{"formula": "AlSbO₄", "sg": "P3₁21", "xc": "PBE", "conventional cell volume (Z = 3) [Å³]": 295.1}
{"formula": "MoTa₃C₄", "sg": "Pm3̄m", "xc": "r2SCAN", "conventional cell volume (Z = 1) [Å³]": 87.44}
{"formula": "RbBS₃", "sg": "P2₁/c", "xc": "r2SCAN", "conventional cell volume [Å³]": 478.9, "number of atoms in the cell": 20}
{"formula": "GaNO₄", "sg": "I4̄", "xc": "LDA", "conventional cell volume (Z = 2) [Å³]": 127.0}
{"formula": "PdCuCsF₅", "sg": "Imma", "xc": "r2SCAN+U", "conventional cell volume (Z = 4) [Å³]": 530.2, "volume per atom [Å³]": 16.57}
{"formula": "h-BN-type MgO", "xc": "PET-OMat-S (machine-learned potential)", "conventional cell volume (4 atoms) [Å³]": 45.55, "volume per atom [Å³]": 11.39}
{"formula": "IF5", "sg": "Cmc21", "xc": "r2SCAN+D3(BJ)", "conventional cell volume [Å³]": 387.1, "number of atoms in the cell": 24}
{"formula": "CsAlC2S6", "sg": "R-3", "xc": "PET-OMat-S (machine-learned potential)", "conventional cell volume (hexagonal axes) [Å³]": 750.1, "number of atoms in the cell": 30, "volume per atom [Å³]": 25.00}
{"formula": "ZnHg3Te4", "sg": "Pmn21", "xc": "Stillinger-Weber (force field)", "conventional cell volume [Å³]": 516.6, "number of formula units Z": 2}
{"formula": "In2Ga2SbAs3", "sg": "R3m", "xc": "PET-OMat-S (machine-learned potential)", "conventional cell volume (hexagonal axes) [Å³]": 678.9, "number of atoms in the cell": 24, "volume per atom [Å³]": 28.29}
{"formula": "Mn₂YLaCSi₂", "sg": "Cm", "xc": "r2SCAN", "conventional cell volume (Z = 2) [Å³]": 238.2}
{"formula": "Ga₃Pd₂Sr", "sg": "P6/mmm", "xc": "r2SCAN", "conventional cell volume [Å³]": 111.7, "number of atoms in the cell": 6, "volume per atom [Å³]": 18.61}
{"formula": "Ga4AsSb3", "sg": "Pmm2", "xc": "r2SCAN+D4", "conventional cell volume (8 atoms) [Å³]": 215.0}
{"formula": "Ta3Mo4", "sg": "R3m", "xc": "r2SCAN", "conventional cell volume (hexagonal axes) [Å³]": 346.7, "number of atoms in the cell": 21}
{"formula": "RhAs3", "sg": "Im-3", "xc": "r2SCAN", "conventional cell volume [Å³]": 615.0, "number of formula units Z": 8, "volume per atom [Å³]": 19.22}
{"formula": "W₁₇O₄₇", "sg": "P2/m", "xc": "PBEsol", "conventional cell volume [Å³]": 860.0, "number of formula units Z": 1}